Calculated properties

At the HSE06 level, N-niobium pentoxide in No. 12 shows a conventional cell volume (Z = 16) of 1567 Å³.
At the PBE level, Cu3Au-type Cu3Pt shows a cell volume (4 atoms) of 51.85 Å³.
At the optB88-vdW level, trigonal CoLaO6Po in No. 149 shows a volume of the conventional unit cell of 126.5 Å³, a number of formula units Z of 1 and a volume per atom of 14.06 Å³.
According to r2SCAN, cubic GaMnPdZn in No. 216 has a volume of the unit cell (16 atoms) of 229.3 Å³.
At the HSE06 level, tetragonal Au2CuZn3 in No. 123 shows a unit-cell volume of 89.78 Å³ and a number of atoms in the cell of 6.
According to r2SCAN, rhombohedral C3NSe3Y8 in No. 166 has a unit cell volume (hexagonal axes) of 931.5 Å³ and a number of formula units Z of 3.
According to PBEsol, monoclinic Al2InN4Sc in No. 10 has a volume of the conventional unit cell of 80.50 Å³ and a number of formula units Z of 1.
At the r2SCAN level, tetragonal As3Cu4Sr in No. 123 shows a volume of the unit cell of 138.4 Å³, a number of formula units Z of 1 and a volume per atom of 17.30 Å³.
At the r2SCAN+rVV10 level, monoclinic AlSiTc in No. 12 shows a unit cell volume of 159.5 Å³ and a number of atoms in the cell of 12.
At the r2SCAN level, 211 MAX phase vanadium aluminum carbide shows a conventional cell volume of 94.62 Å³, a number of formula units Z of 2 and a volume per atom of 11.83 Å³.
According to r2SCAN+U, hexagonal Mo3O8Zn2 in No. 186 has a unit cell volume (Z = 2) of 286.0 Å³.
At the MS2 level, trigonal Bi2Cl3Cs3I6 in No. 164 shows a cell volume V of 606.6 Å³ and a number of atoms in the cell of 14.
At the MS1 level, tetragonal B2Ru2Y in No. 139 shows a volume of the conventional unit cell (Z = 2) of 147.2 Å³.
According to r2SCAN, Sc2TiSnN in P4/mmm has a unit cell volume (5 atoms) of 83.80 Å³.
According to MACE-MPA-0 (machine-learned potential), Al5As2Sb3 in I-4m2 has a unit cell volume of 541.1 Å³ and a number of formula units Z of 2.
At the r2SCAN level, orthorhombic NiSi2Y2Zn in No. 25 shows a conventional cell volume of 113.7 Å³ and a number of atoms in the cell of 6.